Calculated properties

When cubic Tb$_{4}$Ga$_{13}$ in Im$\bar{3}$m is calculated with r2SCAN, harmonic, the r2SCAN ratio of the top to the bottom of the first phonon gap (1 if gapless) is 1, the E$_{ZPE}$ (r2SCAN) is 22.3 meV atom⁻¹ and the phonon entropy at 298 K calculated with r2SCAN is 699 J/(mol K).

When cubic V$_{6}$CoRh in Pm$\bar{3}$ is calculated with PBEsol+DMFT, the electronic specific heat coefficient C$_{el}$/T is 19.040 mJ/(mol K²).

When rhombohedral Rb$_{2}$HgP in R$\bar{3}$m is calculated with r2SCAN+rVV10, harmonic, the r2SCAN ratio of the top to the bottom of the first phonon gap (1 if gapless) is 1.25, the E$_{ZPE}$ (r2SCAN) is 17.3 meV atom⁻¹ and the phonon entropy at 298 K calculated with r2SCAN is 207.2 J/(mol K).

We ran r2SCAN meta-GGA on orthorhombic Y$_{2}$Ag$_{2}$Ga$_{3}$ in Cmcm and found that its energy above hull (E$_{hull}$) is 43 meV atom⁻¹, its cohesive energy E$_{c}$ is 3.75 eV per atom, its density of states at the Fermi level is 0.62 per eV per atom, its unrenormalised electronic heat capacity coefficient is 10.22 mJ/(mol K²) and its crystallographic density D$_{x}$ is 6.98 g/cm3.

We ran r2SCAN+U on KV4O10 in Cm and found that its energy above hull (E$_{hull}$) is 7 meV atom⁻¹, its density of states at the Fermi level is 0.15 per eV per atom, its unrenormalised electronic heat capacity coefficient is 5.2 mJ/(mol K²) and its crystallographic density D$_{x}$ is 3.28 g/cm3.

We ran r2SCAN meta-GGA on cubic Fe$_{7}$Al$_{4}$Ge$_{6}$ in Im$\bar{3}$m and found that its energy above hull (E$_{hull}$) is 149 meV atom⁻¹, its cohesive energy E$_{c}$ is 4.13 eV per atom, its density of states at the Fermi level is 0.33 per eV per atom, its unrenormalised electronic heat capacity coefficient is 13.3 mJ/(mol K²) and its crystallographic density D$_{x}$ is 6.80 g/cm3.

We ran PBEsol+DMFT on Mo3N in P6322 and found that its electronic specific heat coefficient C$_{el}$/T is 7.624 mJ/(mol K²).

We ran PBEsol+DMFT on orthorhombic Fe$_{3}$AlGe$_{2}$ in Cmmm and found that its electronic specific heat coefficient C$_{el}$/T is 120.24 mJ/(mol K²).

When La3Ag3Al8 in Immm is calculated with r2SCAN meta-GGA, the energy above hull (E$_{hull}$) is 56 meV atom⁻¹, the cohesive energy E$_{c}$ is 3.92 eV per atom, the density of states at the Fermi level is 0.23 per eV per atom, the unrenormalised electronic heat capacity coefficient is 7.7 mJ/(mol K²) and the crystallographic density D$_{x}$ is 5.39 g/cm3.

We ran r2SCAN meta-GGA on tetragonal FePd$_{12}$In$_{3}$ in P4/mmm and found that its energy above hull (E$_{hull}$) is 24 meV atom⁻¹, its cohesive energy E$_{c}$ is 4.21 eV per atom, its density of states at the Fermi level is 0.66 per eV per atom, its unrenormalised electronic heat capacity coefficient is 24.8 mJ/(mol K²) and its crystallographic density D$_{x}$ is 11.17 g/cm3.

We ran r2SCAN+rVV10 on (SnO$_{2}$)$_{0.733}$(SiO$_{2}$)$_{0.22}$(Ga$_{2}$O$_{3}$)$_{0.047}$ glass (remark: a learned potential made the glass) and found that its phonon entropy at room temperature is 2.24 k_B per atom and its zero point energy E$_{ZP}$ is 76.4 meV atom⁻¹.

When monoclinic Au$_{4}$Zn$_{2}$Sn$_{3}$ in C2/m is calculated with r2SCAN meta-GGA, the energy above hull (E$_{hull}$) is 104 meV atom⁻¹, the cohesive energy E$_{c}$ is 3.00 eV per atom, the density of states at the Fermi level is 0.33 per eV per atom, the unrenormalised electronic heat capacity coefficient is 7.11 mJ/(mol K²), the crystallographic density D$_{x}$ is 11.24 g/cm3 and the ΔE$_{f}$ with SOC is -0.067 eV per atom.

When tetragonal Ir$_{4}$Co in I4/m is calculated with PBEsol+DMFT, the electronic specific heat coefficient C$_{el}$/T is 20.815 mJ/(mol K²).

When orthorhombic AuIn$_{4}$S$_{3}$ in Pmmn is calculated with r2SCAN+rVV10, the energy above hull (E$_{hull}$) is 122 meV atom⁻¹, the cohesive energy E$_{c}$ is 3.43 eV per atom, the density of states at the Fermi level is 0.22 per eV per atom, the unrenormalised electronic heat capacity coefficient is 4.08 mJ/(mol K²), the crystallographic density D$_{x}$ is 6.44 g/cm3 and the ΔE$_{f}$ with SOC is -0.475 eV per atom.

When eta-Zr$_{4}$Ru$_{2}$N is calculated with r2SCAN meta-GGA, the energy above hull (E$_{hull}$) is 64 meV atom⁻¹, the cohesive energy E$_{c}$ is 6.67 eV per atom, the density of states at the Fermi level is 0.36 per eV per atom, the unrenormalised electronic heat capacity coefficient is 6.02 mJ/(mol K²) and the crystallographic density D$_{x}$ is 8.17 g/cm3.

We ran r2SCAN+rVV10 on monoclinic Ba$_{2}$In$_{2}$Sb$_{3}$ in C2/m and found that its energy above hull (E$_{hull}$) is 36 meV atom⁻¹, its cohesive energy E$_{c}$ is 3.40 eV per atom, its density of states at the Fermi level is 0.17 per eV per atom, its unrenormalised electronic heat capacity coefficient is 2.87 mJ/(mol K²), its crystallographic density D$_{x}$ is 5.81 g/cm3 and its ΔE$_{f}$ with SOC is -0.809 eV per atom.

We ran r2SCAN meta-GGA on tetragonal Th$_{3}$Ge$_{2}$ in P4/mbm and found that its phonon entropy at 50 K is 33.5 J/(mol K), its phonon entropy at 100 K is 90.5 J/(mol K), its phonon entropy at 200 K is 167.0 J/(mol K), its phonon entropy at 298 K is 214.5 J/(mol K), its phonon entropy at 600 K is 300.5 J/(mol K) and its phonon entropy at 1000 K is 364.0 J/(mol K).

When Ni15Zn4Sn in P4/mmm is calculated with r2SCAN meta-GGA, the energy above hull (E$_{hull}$) is 26 meV atom⁻¹, the cohesive energy E$_{c}$ is 4.05 eV per atom, the density of states at the Fermi level is 0.65 per eV per atom, the unrenormalised electronic heat capacity coefficient is 30.8 mJ/(mol K²), the crystallographic density D$_{x}$ is 9.23 g/cm3 and the ΔE$_{f}$ with SOC is -0.103 eV per atom.

When orthorhombic Sc$_{2}$Ni$_{3}$Pd$_{3}$ in Pmmm is calculated with r2SCAN meta-GGA, the energy above hull (E$_{hull}$) is 53 meV atom⁻¹, the cohesive energy E$_{c}$ is 4.87 eV per atom, the density of states at the Fermi level is 0.78 per eV per atom, the unrenormalised electronic heat capacity coefficient is 14.80 mJ/(mol K²) and the crystallographic density D$_{x}$ is 8.61 g/cm3.

When B2La2NiPtRh4 in I4/mmm, #139 is calculated with PBEsol+DMFT, the electronic specific heat coefficient C$_{el}$/T is 1.96 mJ/(mol K²).

We ran r2SCAN+rVV10, harmonic, at constant volume on tetragonal Ag$_{4}$CuI$_{5}$ in I$\bar{4}$ (element: Ag) and found that its r2SCAN harmonic phonon heat capacity at 298 K is 245 J/(mol K).

We ran PBEsol+DMFT on trigonal Ta$_{3}$MoN$_{2}$ in P$\bar{3}$m1 (P-3m1 order with 25% unlike pairs) and found that its electronic specific heat coefficient C$_{el}$/T is 7.896 mJ/(mol K²).

We ran r2SCAN meta-GGA on monoclinic gallium (Ga) in C2/m and found that its energy above hull (E$_{hull}$) is 87 meV atom⁻¹, its cohesive energy E$_{c}$ is 2.75 eV per atom, its density of states at the Fermi level is 0.33 per eV per atom, its unrenormalised electronic heat capacity coefficient is 0.79 mJ/(mol K²) and its crystallographic density D$_{x}$ is 6.39 g/cm3. Experiment gives Ga (Cmce) a cohesive energy of 2.78 eV per atom (0 K) and a Sommerfeld coefficient of 0.598 mJ/(mol K²). Experiment gives Ga (complex, Cmce) a density of 5.91 g/cm³ (298 K).

When monoclinic bismuth oxyselenide (Bi$_{2}$O$_{2}$Se) in C2/c is calculated with r2SCAN+rVV10, the heat capacity at constant volume (50 K) is 46.5 J/(mol K), the heat capacity at constant volume (100 K) is 75.0 J/(mol K), the heat capacity at constant volume (200 K) is 102.0 J/(mol K), the heat capacity at constant volume (298 K) is 113.0 J/(mol K), the heat capacity at constant volume (600 K) is 121.5 J/(mol K) and the heat capacity at constant volume (1000 K) is 123.5 J/(mol K).

When cubic ScIrCoSn in F$\bar{4}$3m is calculated with PBEsol+DMFT, the electronic specific heat coefficient C$_{el}$/T is 30.180 mJ/(mol K²).

When tetragonal Hf$_{2}$Zn$_{2}$In in P4/mbm is calculated with r2SCAN meta-GGA, the energy above hull (E$_{hull}$) is 16 meV atom⁻¹, the cohesive energy E$_{c}$ is 3.89 eV per atom, the density of states at the Fermi level is 0.46 per eV per atom, the unrenormalised electronic heat capacity coefficient is 5.35 mJ/(mol K²), the crystallographic density D$_{x}$ is 10.81 g/cm3 and the ΔE$_{f}$ with SOC is -0.277 eV per atom.

When tetragonal Cu$_{15}$Ga in P4/mmm is calculated with r2SCAN meta-GGA, the energy above hull (E$_{hull}$) is 5 meV atom⁻¹, the cohesive energy E$_{c}$ is 3.85 eV per atom, the density of states at the Fermi level is 0.31 per eV per atom, the unrenormalised electronic heat capacity coefficient is 11.8 mJ/(mol K²) and the crystallographic density D$_{x}$ is 9.14 g/cm3.

We ran r2SCAN meta-GGA on MgAgCd2 in Pmmn and found that its energy above hull (E$_{hull}$) is 0.0 meV atom⁻¹, its cohesive energy E$_{c}$ is 1.80 eV per atom, its density of states at the Fermi level is 0.26 per eV per atom, its unrenormalised electronic heat capacity coefficient is 2.44 mJ/(mol K²) and its crystallographic density D$_{x}$ is 7.63 g/cm3.

We ran r2SCAN meta-GGA on monoclinic Na$_{3}$Li$_{2}$RuO$_{6}$ in C2/m and found that its energy above hull (E$_{hull}$) is 25 meV atom⁻¹, its cohesive energy E$_{c}$ is 4.03 eV per atom, its density of states at the Fermi level is 0.31 per eV per atom, its unrenormalised electronic heat capacity coefficient is 8.8 mJ/(mol K²) and its crystallographic density D$_{x}$ is 3.79 g/cm3.

When LaAuGe3 in Cmcm is calculated with r2SCAN meta-GGA, the energy above hull (E$_{hull}$) is 119 meV atom⁻¹, the cohesive energy E$_{c}$ is 4.27 eV per atom, the density of states at the Fermi level is 0.37 per eV per atom, the unrenormalised electronic heat capacity coefficient is 4.40 mJ/(mol K²), the crystallographic density D$_{x}$ is 8.60 g/cm3 and the ΔE$_{f}$ with SOC is -0.480 eV per atom.

When tetragonal copper(II) selenide (CuSe) in I4/m (on the lattice of AuSe) is calculated with PBEsol+DMFT, the electronic specific heat coefficient C$_{el}$/T is 1.574 mJ/(mol K²).

We ran r2SCAN, harmonic, at constant volume on CdAlSbTe in Pca21 and found that its r2SCAN harmonic phonon heat capacity at 298 K is 94.4 J/(mol K).